With DFT (PBE), we obtain for ordered Sc0.5Al0.5N (P4/mmm, No. 123) a volume per atom of 10 Å³/atom.